{"compound": "Sr2V5O9", "space_group": "P4/mmm", "method": "r2SCAN", "shear modulus [GPa]": 114, "Young's modulus E [GPa]": 285}
{"compound": "Ac3SnSe2", "space_group": "C2/c", "method": "r2SCAN+rVV10", "shear modulus [GPa]": 32, "Young's modulus E [GPa]": 80}
{"compound": "MgGa2Bi", "space_group": "P4/mmm, No. 123", "method": "r2SCAN", "shear modulus [GPa]": 6.5, "Young's modulus E [GPa]": 18.7, "ν": 0.43, "ρ_calc [g/cm^3]": 6.81, "inverse volume compressibility [GPa]": 46.0, "elastic anisotropy (universal index)": 4.3}
{"compound": "HfCo4Ge6", "space_group": "I-42m, No. 121", "method": "r2SCAN", "shear modulus [GPa]": 62.9, "Young's modulus E [GPa]": 166, "ν": 0.32, "ρ_calc [g/cm^3]": 8.77, "inverse volume compressibility [GPa]": 153, "elastic anisotropy (universal index)": 1.2}
{"compound": "La2CuGa10", "space_group": "I4/mmm, No. 139", "method": "r2SCAN", "shear modulus [GPa]": 42.0, "Young's modulus E [GPa]": 107, "ν": 0.27, "ρ_calc [g/cm^3]": 6.88, "inverse volume compressibility [GPa]": 78.2, "elastic anisotropy (universal index)": 0.96}
{"compound": "Sc4ZrAl", "space_group": "Cmmm, No. 65", "method": "r2SCAN", "shear modulus [GPa]": 39.3, "Young's modulus E [GPa]": 98.5, "ν": 0.25, "ρ_calc [g/cm^3]": 3.66, "inverse volume compressibility [GPa]": 66.8, "elastic anisotropy (universal index)": 0.74}
{"compound": "Ba2AlSbTe5", "space_group": "Pnma", "method": "r2SCAN+rVV10", "shear modulus [GPa]": 15, "Young's modulus E [GPa]": 37}
{"compound": "C14H15Cl2NS", "space_group": "P-1, No. 2", "method": "r2SCAN+rVV10", "shear modulus [GPa]": 5.7, "Young's modulus E [GPa]": 14.8, "ν": 0.29, "ρ_calc [g/cm^3]": 1.47, "inverse volume compressibility [GPa]": 11.4, "elastic anisotropy (universal index)": 0.67}
{"compound": "HfTaONSe2", "space_group": "P2_1, No. 4", "method": "r2SCAN+rVV10", "shear modulus [GPa]": 67, "Young's modulus E [GPa]": 177}
{"compound": "Sc4Rh5Zn", "space_group": "P4/mmm, No. 123", "method": "r2SCAN", "shear modulus [GPa]": 70.0, "Young's modulus E [GPa]": 183, "ν": 0.31, "ρ_calc [g/cm^3]": 7.97, "inverse volume compressibility [GPa]": 157, "elastic anisotropy (universal index)": 0.05}
{"compound": "La3NiGe2", "space_group": "Pnma, No. 62", "method": "r2SCAN", "shear modulus [GPa]": 29, "Young's modulus E [GPa]": 75}
{"compound": "ordered SnTe0.875S0.125", "space_group": "R3m, No. 160", "method": "r2SCAN+rVV10", "shear modulus [GPa]": 24, "Young's modulus E [GPa]": 59}